C₂₈H₂₄N₂O₄S₄ in P1̄
functional: SevenNet-l3i5+D3(BJ) (machine-learned potential)
conventional cell volume (62 atoms): 626.6 Å³

Fe₃Co₁₀Pd in P3m1
functional: PET-OMat-S (machine-learned potential)
conventional cell volume (Z = 1): 157.7 Å³

calcium peroxide (CaO₂) in Pna2₁
functional: r2SCAN
conventional cell volume (Z = 4): 150.1 Å³

GeBi₂Sb₂Te₇ in P3̄m1
functional: LDA
conventional cell volume (Z = 1): 373.5 Å³

Y₄CuI₅ in C2/m
functional: HSE06
conventional cell volume (20 atoms): 679.2 Å³

BaSrCuP₂ in Cmc2₁
functional: PET-OMAD-S (machine-learned potential)
conventional cell volume: 519.1 Å³
number of formula units Z: 4

U2N3 in P-3m1
functional: SevenNet-l3i5 (machine-learned potential)
conventional cell volume: 68.10 Å³
number of atoms in the cell: 5

Hf₂Sn in I4/mmm
functional: r2SCAN
conventional cell volume (Z = 2): 129.5 Å³

Mo₂Pt₃Pd in Pmm2
functional: PBEsol
conventional cell volume: 88.52 Å³
number of formula units Z: 1

SrLa₂Ge₂Si in Cmcm
functional: r2SCAN
conventional cell volume (24 atoms): 650.9 Å³

MnInO3 in P63/mmc
functional: r2SCAN+U
conventional cell volume (10 atoms): 116.3 Å³

HfTi₂AlN in Cmcm
functional: SevenNet-l3i5 (machine-learned potential)
conventional cell volume (20 atoms): 298.9 Å³

In₅Zn in Pmma
functional: r2SCAN
conventional cell volume (12 atoms): 296.7 Å³

Ag2ZnSiTe4 in I-4
functional: HSE06
conventional cell volume (16 atoms): 481.5 Å³

strontium indium sulfide (SrIn₂S₄) in Fddd
functional: r2SCAN+rVV10
conventional cell volume: 5761 Å³
number of formula units Z: 32

InAl₂N₃ in Cmc2₁
functional: r2SCAN
conventional cell volume (24 atoms): 284.9 Å³

C₂₄H₂₄N₁₀O₈Zn in P1̄
functional: r2SCAN+rVV10
conventional cell volume: 635.2 Å³
number of atoms in the cell: 67
volume per atom: 9.480 Å³

downeyite (selenium dioxide)
functional: HSE06+D3(BJ)
conventional cell volume (Z = 8): 344.9 Å³
volume per atom: 14.37 Å³

Ag₂ZnIn₂S₅ in Cm
functional: r2SCAN
conventional cell volume: 470.2 Å³
number of formula units Z: 2

Rb5AgO2Te in P4/mmm
functional: MACE-MPA-0 (machine-learned potential)
conventional cell volume (9 atoms): 313.3 Å³

Y₂Al₃N₅ in Immm
functional: r2SCAN
conventional cell volume (20 atoms): 222.5 Å³
volume per atom: 11.13 Å³

Sc₃GeS₂ in C2/m
functional: r2SCAN
conventional cell volume (24 atoms): 454.3 Å³
volume per atom: 18.93 Å³

RbB₂F₇ in P1
functional: r2SCAN
conventional cell volume: 149.3 Å³
number of atoms in the cell: 10

wurtzite GeC in P63mc
functional: AM05
conventional cell volume (Z = 2): 48.37 Å³

Cd4BiTeSBr in I-4m2
functional: r2SCAN
conventional cell volume: 420.3 Å³
number of atoms in the cell: 16

Heusler Co₂ZnGe
functional: PBEsol
conventional cell volume (16 atoms): 181.3 Å³
volume per atom: 11.33 Å³

antifluorite potassium telluride
functional: LDA
conventional cell volume: 496.0 Å³
number of formula units Z: 4
volume per atom: 41.33 Å³

TiTa₂FeCoGeC₃ in P4mm
functional: r2SCAN
conventional cell volume (9 atoms): 102.0 Å³
volume per atom: 11.33 Å³

calcium fluoride (CaF₂) in P4₂/mnm
functional: PBEsol
conventional cell volume (6 atoms): 94.11 Å³
volume per atom: 15.68 Å³

Ga4Al2PBi3Sb2 in P1
functional: PET-OMat-S (machine-learned potential)
conventional cell volume: 360.5 Å³
number of formula units Z: 1
volume per atom: 30.04 Å³

BaSrTiZrO6 in Pmmm
functional: PBEsol
conventional cell volume: 132.3 Å³
number of formula units Z: 1

TaAg₂ in Cmcm
functional: r2SCAN
conventional cell volume: 206.6 Å³
number of formula units Z: 4